- 2H-ZnS: DFT-PBEsol cell volume V 77.04 Å³, number of atoms in the cell 4
- rhombohedral Co6NiPt12 (R-3): DFT-r2SCAN cell volume V (hexagonal axes, Z = 3) 793.4 Å³
- tetragonal Na2BaNCl (P4/mmm): DFT-PBEsol cell volume V 119.5 Å³, number of atoms in the cell 5
- rhombohedral Bi (R-3c): r2SCAN+rVV10 cell volume V (hexagonal axes, 18 atoms) 613.3 Å³
- Ta2IrGe2 (P4/mbm): MACE-MPA-0 (machine-learned potential) cell volume V 162.1 Å³, number of atoms in the cell 10
- BaPd3Cu2 (P6/mmm): DFT-r2SCAN cell volume V (Z = 1) 108.8 Å³
- rhombohedral BaTl2Se2O8 (R-3m): DFT-PBEsol cell volume V (hexagonal axes, Z = 3) 652.5 Å³
- NaP3O8 (C2/m): DFT-PBEsol cell volume V (Z = 2) 271.9 Å³
- orthorhombic Cs2SeS2 (Cmc2_1): DFT (LDA) cell volume V (20 atoms) 625.8 Å³
- orthorhombic Ba6MgAg5 (Cmmm): DFT-r2SCAN cell volume V (24 atoms) 843.4 Å³, volume per atom 35.14 Å³
- tetragonal Mg2SnS4 (I-42m): DFT-r2SCAN cell volume V 354.7 Å³, number of formula units Z 2
- trigonal ordered HfSe0.5S1.5 (P-3m1): r2SCAN+rVV10 cell volume V 277.9 Å³, number of atoms in the cell 12
- rhombohedral In2Al2AsBi3 (R3m): DFT-PBEsol cell volume V (hexagonal axes) 776.9 Å³, number of atoms in the cell 24
- B1 CsH: optB88-vdW cell volume V 255.4 Å³, number of formula units Z 4
- monoclinic Sn4SeS3 (Cm): CHGNet 0.3.0 (machine-learned potential) cell volume V 504.2 Å³, number of formula units Z 2
- tetragonal BaRh2Al2 (I4/mmm): DFT-PBE cell volume V (10 atoms) 212.7 Å³
- triclinic Ca3Zn3Al10Te20 (P1): DFT-r2SCAN cell volume V 1138 Å³, number of formula units Z 1, volume per atom 31.60 Å³
- tetragonal RbLiAu2 (P4/mmm): PET-MAD-S 1.6 (machine-learned potential) cell volume V 92.47 Å³, number of formula units Z 1, volume per atom 23.12 Å³
- monoclinic CeOs5B4 (P2/m): DFT-r2SCAN cell volume V 123.6 Å³, number of atoms in the cell 10
- Cs2AsPS6 (Imm2): DFT-PBEsol cell volume V (Z = 2) 598.9 Å³
- tetragonal AuZn2Ag (P4/mmm): PET-MAD-S 1.6 (machine-learned potential) cell volume V 62.56 Å³, number of atoms in the cell 4
- tetragonal TiTaC2 (P4/mmm): DFT-r2SCAN cell volume V 42.62 Å³, number of formula units Z 1
- Ge3Si11C2 (Cm): DFT-PBEsol cell volume V 566.5 Å³, number of formula units Z 2
- rhombohedral GaAlB3N5 (R3m): BEEF-vdW cell volume V (hexagonal axes) 240.6 Å³, number of atoms in the cell 30
- tetragonal Nb2FePtSn2 (I-42d): WC cell volume V 446.9 Å³, number of formula units Z 4
- ZrMoS4 (P-6m2): PBE+D3(BJ) cell volume V (6 atoms) 115.8 Å³
- trigonal RbAlBiH (P3m1): MACE-MPA-0 (machine-learned potential) cell volume V (Z = 1) 115.2 Å³, volume per atom 28.81 Å³
- rhombohedral AuTaN2 (R-3m): r2SCAN+rVV10 cell volume V (hexagonal axes, Z = 3) 158.9 Å³
- MoGe (P213): DFT-r2SCAN cell volume V 122.9 Å³, number of formula units Z 4, volume per atom 15.36 Å³
- monoclinic Al8P7As (Cm): DFT-r2SCAN cell volume V 664.4 Å³, number of formula units Z 2
- tetragonal Sr2HfPt4Ga3 (P-4m2): DFT-r2SCAN cell volume V 203.9 Å³, number of atoms in the cell 10
- cubic DyYFe4 (F-43m): DFT-r2SCAN cell volume V (24 atoms) 394.6 Å³